Ni₅Sb₂ with 8/20 substitution of Ni atoms by Ag and 4/8 substitution of Sb atoms by Pb / r²SCAN (remark: it fails the test of stability) / relative formation volume: -10.78 % / formation enthalpy ΔH_f: 0.0806 eV/atom / reaction energy for formation from competing phases: 0.1534 eV/atom
CaLa₄P₅ (Immm, No. 71) / r2SCAN+rVV10 / ΔE_hull: 84 meV per atom / E_coh per atom: 5.32 eV per atom / D(E_F): 0.67 per eV per atom / bare Sommerfeld coefficient: 15.7 mJ/(mol K²) / ρ_calc: 4.58 g/cc
V2MoAl (P4/mmm) / r²SCAN / ΔE_hull: 54 meV per atom / E_coh per atom: 4.86 eV per atom / D(E_F): 0.70 per eV per atom / bare Sommerfeld coefficient: 6.56 mJ/(mol K²) / ρ_calc: 6.49 g/cc
TbNiGe3 (Cmmm) / r²SCAN / ΔE_hull: 0.0 meV per atom / D(E_F): 0.25 per eV per atom / bare Sommerfeld coefficient: 2.90 mJ/(mol K²) / ρ_calc: 8.10 g/cc
MnFe7 (Fm-3m), on the lattice of MnNi7 / PBEsol+DMFT / linear specific heat coefficient γ: 87.36 mJ/(mol K²)
glassy C-Si-H-N (26 at.% Si, 22 at.% H and 7 at.% N, balance C, 2.226 g/cc) / r2SCAN+rVV10 (remark: a learned potential made the glass) / vibrational entropy at room temperature: 1.022 k_B per atom / zero-point vibrational energy (ZPVE): 157 meV per atom
Ba₂Au₃Ga₅ (Ibam, No. 72) / r²SCAN / ΔE_hull: 7 meV per atom / E_coh per atom: 3.46 eV per atom / D(E_F): 0.45 per eV per atom / bare Sommerfeld coefficient: 10.5 mJ/(mol K²) / ρ_calc: 8.91 g/cc / DFT+SOC formation energy: -0.616 eV per atom
zinc tetracyanoplatinate (ZnPt(CN)4) (P4₂/mcm, No. 132) / r²SCAN / C_V,m at 50 K: 45 J/(mol K) / C_V,m at 100 K: 90 J/(mol K) / C_V,m at 200 K: 147 J/(mol K) / C_V,m at 298 K: 176 J/(mol K) / C_V,m at 600 K: 209 J/(mol K) / C_V,m at 1000 K: 226 J/(mol K)
Pd₄CuZn₃ (I4/mmm, No. 139) / r²SCAN / ΔE_hull: 4 meV per atom / E_coh per atom: 3.59 eV per atom / D(E_F): 0.31 per eV per atom / bare Sommerfeld coefficient: 5.76 mJ/(mol K²) / ρ_calc: 10.38 g/cc
B2 nickel monoaluminide (NiAl) / r²SCAN / heat capacity C_p at room temperature: 45.8 J/(mol K) / specific heat capacity at room temperature: 0.534 J/g·K / electronic heat capacity: 0.6 J/(mol K) [experiment: heat capacity = 10.984 cal/(mol K) (298 K)]
TiV₂ (P6₃/mmc, No. 194) / r²SCAN / ΔE_hull: 95 meV per atom / E_coh per atom: 4.60 eV per atom / D(E_F): 1.42 per eV per atom / bare Sommerfeld coefficient: 10.02 mJ/(mol K²) / ρ_calc: 5.56 g/cc
MnAl₃ (P4₂/mnm, No. 136) / PBEsol+DMFT / linear specific heat coefficient γ: 17.072 mJ/(mol K²)